Simulation summary

La2PdAl2 (space group C2/m, monoclinic) / r2SCAN / unscreened free-carrier plasma energy ħω_p: 2.61 eV / minimum Drude plasma frequency over polarization directions: 2.18 eV / lowest plasmon energy: 12.23 eV / −ε′/ε″ (633 nm): 0.13 / solar absorptance αs (opaque): 39 % / fraction of daylight transmitted by a 10-nm-thick film: 23 %
Rh3GeBi2 (space group Cmc21, orthorhombic) / r2SCAN / unscreened free-carrier plasma energy ħω_p: 2.79 eV / minimum Drude plasma frequency over polarization directions: 2.47 eV / lowest plasmon energy: 18.04 eV / −ε′/ε″ (633 nm): 0.05 / solar absorptance αs (opaque): 43 % / fraction of daylight transmitted by a 10-nm-thick film: 24 %
La2MgPd3Al4 (space group P-4m2, tetragonal) / r2SCAN / unscreened free-carrier plasma energy ħω_p: 4.02 eV / minimum Drude plasma frequency over polarization directions: 2.48 eV / lowest plasmon energy: 12.89 eV / −ε′/ε″ (633 nm): 0.44 / solar absorptance αs (opaque): 36 % / fraction of daylight transmitted by a 10-nm-thick film: 34 %
Sc6Mg7 (space group R-3m, rhombohedral) / r2SCAN / unscreened free-carrier plasma energy ħω_p: 3.12 eV / minimum Drude plasma frequency over polarization directions: 2.58 eV / lowest plasmon energy: 11.84 eV / −ε′/ε″ (633 nm): 0.45 / solar absorptance αs (opaque): 38 % / fraction of daylight transmitted by a 10-nm-thick film: 40 %
ScNbCu (space group P4/nmm, tetragonal) / r2SCAN / unscreened free-carrier plasma energy ħω_p: 4.18 eV / minimum Drude plasma frequency over polarization directions: 3.45 eV / lowest plasmon energy: 13.75 eV / solar absorptance αs (opaque): 42 % / fraction of daylight transmitted by a 10-nm-thick film: 22 % / width of the photon-energy range with hyperbolic dispersion: 0.00 eV
ScZr2Ni9 (space group P4/mmm) / r2SCAN / unscreened free-carrier plasma energy ħω_p: 3.33 eV / minimum Drude plasma frequency over polarization directions: 3.17 eV / lowest plasmon energy: 9.81 eV / solar absorptance αs (opaque): 41 % / fraction of daylight transmitted by a 10-nm-thick film: 11 % / width of the photon-energy range with hyperbolic dispersion: 0.00 eV
PdCu6Au (space group P4/mmm) / r2SCAN / unscreened free-carrier plasma energy ħω_p: 6.59 eV / minimum Drude plasma frequency over polarization directions: 6.44 eV / −ε′/ε″ (633 nm): 1.0 / solar absorptance αs (opaque): 27 % / fraction of daylight transmitted by a 10-nm-thick film: 33 % / width of the photon-energy range with hyperbolic dispersion: 0.00 eV
Y2PdPt4Ga3 (space group P-4m2, tetragonal) / r2SCAN / unscreened free-carrier plasma energy ħω_p: 4.05 eV / minimum Drude plasma frequency over polarization directions: 3.28 eV / lowest plasmon energy: 13.36 eV / −ε′/ε″ (633 nm): 0.29 / solar absorptance αs (opaque): 40 % / fraction of daylight transmitted by a 10-nm-thick film: 32 %